| formula | symmetry | system | method | result |
|---|---|---|---|---|
| C8H30N4O24Sc2 | P-1, #2 | - | r2SCAN+rVV10 shifted to the HSE06 gap | principal index of refraction at λ = 589 nm with vibration direction 43° from c 1.48; principal refractive index at 589 nm (21° from b) 1.62; index of refraction at 36° to the a-axis for a wavelength of 589 nm 1.65 |
| Ga5N2AsSb2 | Cm, #8 | - | HISS | volume per atom 19.0 A^3/atom |
| MgZn2Te3 | Cc, #9 | magnesium vacancy defect (Vac_{Mg}) | DFT-HSE06 | (-1/-2) charge transition level above the VBM 0.78 eV; (-1/-2) charge transition level below the CBM 1.81 eV |
| In3AlN2As2 | Cm, #8 | - | DFT-r2SCAN | ΔE_f -0.18 eV/atom |